DFT results

## In3GaAs2Sb2 [#156]
r2SCAN results
cell volume V: 243.1 Å³
number of formula units Z: 1